We ran r2SCAN meta-GGA on cubic BaCaPt4 [F-43m, cubic] and found that its enthalpy of formation is -0.9 eV atom⁻¹. When orthorhombic Sn2IF3 [Cmcm, orthorhombic] is calculated with r2SCAN meta-GGA, the CBM effective mass is 0.59 m0. We ran r2SCAN meta-GGA on monoclinic RuAsSe [P2_1/c, monoclinic] and found that its mean Ru Bader volume is 15.5 Å^3, its mean As Bader volume is 18.2 Å^3 and its mean Se Bader volume is 19.4 Å^3. We ran r2SCAN meta-GGA on tetragonal V5Mo4 [I4/mmm, tetragonal] and found that its V_zz at the Mo nucleus is 0.56 ×10²¹ V/m², its η_Q(Mo) is 0.36, its Mo quadrupolar coupling constant C_Q (absolute value) is 0.298 MHz and its frequency of the uppermost Mo NQR line is 0.087 MHz. When delta-yttrium disilicate [Pnma, orthorhombic] is calculated with r2SCAN meta-GGA, the Y RMS displacement per axis at 298 K is 0.067 Å, the Si RMS displacement per axis at 298 K is 0.063 Å and the O RMS displacement per axis at 298 K is 0.084 Å. We ran HSE06 hybrid DFT on a (010)-oriented monoclinic PbCuF4 surface [C2/m, monoclinic] (5.7 Å film) and found that its net spin moment is 0.2 μB/atom. When rhombohedral CsRu(SO4)2 [R-3, rhombohedral] is calculated with r2SCAN meta-GGA, the in-plane (ab) hole effective mass is 9.3 m0. When C8H10ClN3O [P-1] (at 1.5 GPa) is calculated with rVV10, the frequency of the lowest Γ-point optical mode (negative values denote imaginary frequencies) is 53.02 cm⁻¹. When a neutral W-on-Pd antisite in WPd12 [Im-3] (26-atom cell) is calculated with DFT (PBEsol), the D(E) averaged from about 0.4 eV below to about 0.4 eV above E_F is 0.929 states/eV per atom. When YCuO3 [Pbcm] is calculated with r2SCAN+U, the net spin moment is 0.0 μB/atom. We ran rVV10 on rhombohedral Pb2SnBr6 [R-3m, rhombohedral] (remark: without LO-TO splitting) and found that its ω_max(Γ) is 153 cm⁻¹. When Cl substituting for Br in VBr2I [Cmcm] (1 in 16) is calculated with r2SCAN+D3(BJ) (remark: doubtful: the cells may differ in a second way, such as a distortion that only some of them made, so their differences needn't come from the stated change), the D(E) averaged from about 0.4 eV below to about 0.4 eV above E_F is 0.337 states/eV per atom and the spin polarisation near the Fermi level is 99.26 %.